Calculated properties

Calculations on chalcopyrite AgGaSe2 with DFT-r2SCAN yield a (s11 + s12) at T = 0 K of 19.4 1/TPa, a compliance coefficient S13 (0 K) of -14.5 1/TPa and a compliance coefficient S33 (0 K) of 36.8 1/TPa. With DFT-r2SCAN, we obtain for Ag2 Ba1 Sn2 (#139) a (s11 + s12) at T = 0 K of 12.9 1/TPa, a compliance coefficient S13 (0 K) of -6.23 1/TPa and a compliance coefficient S33 (0 K) of 18.0 1/TPa.